r²SCAN+rVV10 run on Cs2FeSbSe5 (C2/m) finished: net magnetization = 0.00 Bohr magnetons per atom
r²SCAN+rVV10 run on Tl4CsCl5 (P4/mmm) finished: net magnetization = 0.00 Bohr magnetons per atom
r²SCAN run on TeSeO4 (P-4) finished: net magnetization = 0.00 Bohr magnetons per atom
r²SCAN run on LaNi2BiAs (P4/nmm) finished: net magnetization = 0.00 Bohr magnetons per atom
r²SCAN+rVV10 run on Be4Na2SiP2 (I4/mmm) finished: net magnetization = 0.00 Bohr magnetons per atom
r²SCAN+U run on FeNiSiO4 (Imma) (remark: the magnetic order is undecided) finished: net magnetization = 0.86 Bohr magnetons per atom
HSE06 run on Ta2Rb2O3F6 (P-3m1) finished: net magnetization = 0.00 Bohr magnetons per atom
PBE run on FeCo3AlSi (Immm) finished: net magnetization = 1.00 Bohr magnetons per atom
r²SCAN run on InCoLu2 (Fm-3m) finished: net magnetization = 0.00 Bohr magnetons per atom
PBEsol run on WBaN3 (P1) finished: net magnetization = 0.00 Bohr magnetons per atom
r²SCAN run on Hg2Mg (I4/mmm) finished: net magnetization = 0.00 Bohr magnetons per atom
r²SCAN+rVV10 run on CeLi2Cl6 (P-31m) finished: net magnetization = 0.00 Bohr magnetons per atom
r²SCAN run on CoNb2B2 (P4/mbm) finished: net magnetization = 0.41 Bohr magnetons per atom
r²SCAN run on Hg3Ba (P6_3/mmc) finished: net magnetization = 0.00 Bohr magnetons per atom
r²SCAN+U run on Al2MnCl8 (C2/m) (remark: the magnetic order is undecided) finished: net magnetization = 0.45 Bohr magnetons per atom
r²SCAN run on Ir2Rh3Y2B4 (Fmmm) finished: net magnetization = 0.00 Bohr magnetons per atom
PBE run on Li2MgB2F2 (R3m) finished: net magnetization = 0.00 Bohr magnetons per atom
r²SCAN+rVV10 run on La2CuSb2 (P-4m2) finished: net magnetization = 0.00 Bohr magnetons per atom
r²SCAN run on Gd4GeO4 (I4/m) finished: net magnetization = 0.00 Bohr magnetons per atom
r²SCAN run on ZnFe4B4 (P-4m2) finished: net magnetization = 0.85 Bohr magnetons per atom
r²SCAN run on ScNiSi (Pnma) finished: net magnetization = 0.00 Bohr magnetons per atom
r²SCAN run on Rh2ScB2 (Fddd) finished: net magnetization = 0.00 Bohr magnetons per atom
r²SCAN run on SrRuOsO6 (P312) finished: net magnetization = 0.00 Bohr magnetons per atom
r²SCAN run on YCu3Co4O12 (Im-3) finished: net magnetization = 0.00 Bohr magnetons per atom